Computed values

Sr2MgReO6 (C2/m) by DFT (r2SCAN) => energy above the ground-state hull 0.0 meV per atom, cohesive energy of the solid 5.71 eV per atom, DOS at the Fermi level 0.35 per eV per atom, band value of the electronic specific heat coefficient 8.1 mJ/(mol K²), crystal density 6.53 g/cm3, formation enthalpy with spin-orbit coupling -2.717 eV per atom
ordered K0.5Li0.5NH2SO3 (P2_1, #4) by DFT (r2SCAN) => lattice vibrational entropy at 50 K 15.2 J/(mol K), lattice vibrational entropy at 100 K 43.2 J/(mol K), lattice vibrational entropy at 200 K 90.4 J/(mol K), lattice vibrational entropy at 298 K 128.8 J/(mol K), lattice vibrational entropy at 600 K 220.0 J/(mol K), lattice vibrational entropy at 1000 K 302.4 J/(mol K)
Cr6 Ga1 Ge1 (Pm-3, #200) by DFT (r2SCAN) => energy above the ground-state hull 79 meV per atom, cohesive energy of the solid 3.43 eV per atom, DOS at the Fermi level 0.48 per eV per atom, band value of the electronic specific heat coefficient 9.04 mJ/(mol K²), crystal density 7.20 g/cm3
Ge13 Rh4 Yb3 (Pm-3n, #223) by DFT (r2SCAN) => energy above the ground-state hull 64 meV per atom, cohesive energy of the solid 4.39 eV per atom, DOS at the Fermi level 0.54 per eV per atom, band value of the electronic specific heat coefficient 25.6 mJ/(mol K²), crystal density 8.66 g/cm3, formation enthalpy with spin-orbit coupling -0.482 eV per atom
Cu1 Ga2 Mn1 (P4/mmm, #123) by DFT (r2SCAN) => energy above the ground-state hull 32 meV per atom, cohesive energy of the solid 3.34 eV per atom, DOS at the Fermi level 0.33 per eV per atom, band value of the electronic specific heat coefficient 3.16 mJ/(mol K²), crystal density 7.91 g/cm3
HfTi3Bi2P2 (P3m1) by PBEsol+DMFT => electronic specific heat coefficient 7.488 mJ/(mol K²)
Co1 Fe4 Pd15 (P4/mmm, #123) by DFT (r2SCAN) => energy above the ground-state hull 23 meV per atom, cohesive energy of the solid 4.37 eV per atom, DOS at the Fermi level 0.56 per eV per atom, band value of the electronic specific heat coefficient 26.2 mJ/(mol K²), crystal density 10.86 g/cm3
Co4GaAlSn2 (Pmmm) by PBEsol+DMFT => electronic specific heat coefficient 51.280 mJ/(mol K²)
Ga1 Nb1 Zn1 (P4/nmm, #129) by PBEsol+DMFT => electronic specific heat coefficient 1.416 mJ/(mol K²)
TiFeNiAl (F-43m), +4.5% biaxial strain in the (001) plane, other dimensions held by PBEsol+DMFT => electronic specific heat coefficient 14.328 mJ/(mol K²)
Sr3NF3 (Pm-3m) by PET-OMAD-S (machine-learned potential) => lowest q = 0 optical phonon frequency ν_opt (minus sign if imaginary) 91.41 cm-1, orientation-averaged linear thermal expansion coefficient α_L(300 K) 17.00 10⁻⁶/K, thermodynamic Grüneisen parameter γ_th at 300 K 1.671, C_p at 300 K 164.22 J/(mol K), entropy S at T = 298.15 K 215.18 J/(mol K)
MnCr2Se3S (Cm) by DFT (r2SCAN) => constant-volume heat capacity at 50 K 39.9 J/(mol K), constant-volume heat capacity at 100 K 101.5 J/(mol K), constant-volume heat capacity at 200 K 148.4 J/(mol K), constant-volume heat capacity at 298 K 161.7 J/(mol K), constant-volume heat capacity at 600 K 171.5 J/(mol K), constant-volume heat capacity at 1000 K 173.6 J/(mol K)
Ti2TaAl5 (Pmmm) by PET-OMAD-S (machine-learned potential) => lowest q = 0 optical phonon frequency ν_opt (minus sign if imaginary) 141.3 cm-1, orientation-averaged linear thermal expansion coefficient α_L(300 K) 9.495 10⁻⁶/K, thermodynamic Grüneisen parameter γ_th at 300 K 1.429, C_p at 300 K 179.44 J/(mol K), entropy S at T = 298.15 K 194.80 J/(mol K)
Rh9 Ti1 V2 (P4/mmm, #123) by DFT (r2SCAN) => energy above the ground-state hull 0.0 meV per atom, cohesive energy of the solid 5.76 eV per atom, DOS at the Fermi level 0.55 per eV per atom, band value of the electronic specific heat coefficient 15.7 mJ/(mol K²), crystal density 10.94 g/cm3
O3 Pb1 Rb2 (Cmc2_1, #36) by a learned potential, harmonic, on a structure that the potential relaxed and DFT didn't => upper-to-lower edge frequency ratio of the lowest phonon band gap (machine-learning potential, 1 if no gap) 1.1, ZPE (MLIP) 41.2 meV per atom, vibrational entropy at 298 K by a learned potential 198.6 J/(mol K)
Al1 La1 Pd4 Zn2 (R-3m, #166) by DFT (r2SCAN) => energy above the ground-state hull 56 meV per atom, cohesive energy of the solid 4.08 eV per atom, DOS at the Fermi level 0.42 per eV per atom, band value of the electronic specific heat coefficient 7.84 mJ/(mol K²), crystal density 8.64 g/cm3